Simulation summary

BaTe₂O₆ in Cmcm by r²SCAN -> Fröhlich polaron constant α of conduction electrons 3.96, polaronic binding energy of a conduction electron 194 meV, m*_pol (electron) 2.9 m0, Fröhlich α (holes) 7.36, average LO phonon energy 47 meV
LaZnPO(100) surface in P4/nmm, top layer LaZnPO, then LaZnPO, from the bulk band edges by HSE06 -> valence band maximum below the vacuum level 4.16 eV
FeCo2Pt in I-4m2 by r²SCAN -> ρλ along the worst axis 10.6 ×10⁻¹⁶ Ω m², transport spin polarization 48 %
Ti₂Fe₃Ir intermetallic in P6₃/mmc by r²SCAN -> Ti 3d electron count per atom (filled states) 2.9, mean energy of the filled titanium 3d states measured from the Fermi level -2.14 eV, Fe 3d electron count per atom (filled states) 6.7, mean energy of the filled iron 3d states measured from the Fermi level -2.86 eV, Ir 5d electron count per atom (filled states) 8.0, mean energy of the filled iridium 5d states measured from the Fermi level -3.88 eV
ordered Al₀.₈Ga₀.₂N in I4̄ by GGA-PBEsol -> isotropic aggregate V_S 5.490 km/s, Θ_D (elastic) 825.1 K
Sr₃Ge₂As₄ in C2/c by r2SCAN+rVV10 -> formation energy per atom -0.96 eV/atom
V6ZnAl5 in Immm by r²SCAN -> ρλ along the worst axis 43.9 ×10⁻¹⁶ Ω m²
Zr₃Ni₂RuGa₃ intermetallic in P6̄2m, Ru-99 Moessbauer spectrometry by r²SCAN -> Ru Mössbauer isomer shift with respect to ruthenium metal -0.36 mm/s, eQV_zz(Ru) 1.44 mm/s, electric field gradient V_zz at Ru 18.6 ×10²¹ V/m², EFG asymmetry parameter η at the Ru site 0.00
Au2In in I4/mcm by SevenNet-0 (machine-learned potential) -> elastic stiffness coefficient c44 10.14 GPa, ν_H 0.421, polycrystalline longitudinal sound velocity 2.753 km/s, isotropic aggregate V_S 1.018 km/s, Θ_D (elastic) 123.2 K
Rb3NdDy2S6 in C2/m by r2SCAN+rVV10 shifted to the HSE06 gap -> static refractive index n(0) 2.15, high-frequency dielectric constant 4.64, optical constant n at 589 nm 2.26, long-wavelength birefringence 0.094, birefringence at 589 nm 0.119, Abbe no. 15
silver telluride AgTe₃ in R3̄m, (101̄7) facet by r2SCAN+rVV10 -> vacuum work function 4.71 eV
CeCd₃ intermetallic in Fm3̄m by r²SCAN -> imaginary dielectric function ε_2 (interband only) at 3 eV 16, imaginary dielectric function ε_2 (interband only) at 5 eV 5.6
non-crystalline Sn₂₇Zn₅In₃.₆O₆₄.₄ by r2SCAN+rVV10 (remark: a learned potential made the glass) -> Cahill-Pohl lower limit to the thermal conductivity at 300 K 0.98 W/(m·K), high-temperature minimum thermal conductivity (Cahill model) 1.1 W/(m·K), P-wave velocity V_P 5.27 km/s, transverse acoustic velocity 2.72 km/s
ordered AlP₀.₂As₀.₈ in R3m by r²SCAN -> crystal density 3.452 g/cm^3, mean nearest-neighbor separation 2.430 Å, lattice parameter a 3.987 Å, ⟨d_NN⟩ (Al site, 4-fold coordination) 2.441 Å
amorphous Zn65Mg21Ga7W7 oxide by r2SCAN+rVV10 (remark: a learned potential made the glass; this method failed its lab check; its conductivities tend to be low) -> Allen–Feldman κ at 600 K 0.857 W/(m·K)
Na₂H₂Se in C2/c by r²SCAN -> V/N 16.4 Å³/atom